{"compound": "trigonal NaLiHfZr3N6", "space_group": "No. 151", "method": "DFT-r2SCAN", "density ρ [g/cm3]": 6.54, "decomposition energy (negative if stable) [meV per atom]": 47, "energy of cohesion [eV per atom]": 6.20}
{"compound": "monoclinic Y4NBr3Cl2", "space_group": "No. 12", "method": "r²SCAN+rVV10", "average QTAIM atomic volume of Y [Å^3]": 16.2, "average QTAIM atomic volume of N [Å^3]": 16.8, "average QTAIM atomic volume of Br [Å^3]": 32.8, "average QTAIM atomic volume of Cl [Å^3]": 30.0}
{"compound": "trigonal NiAl2S4", "space_group": "No. 164", "method": "r²SCAN+U+rVV10", "G [GPa]": 26, "modulus of elasticity [GPa]": 65}
{"compound": "monoclinic C12H22Br2", "space_group": "No. 15", "method": "r²SCAN+rVV10", "m_e* (3° from [101]) [m₀]": 0.27, "m_e* (22° from [10−1]) [m₀]": 6.0, "effective electron mass in the b direction [m₀]": 9.8}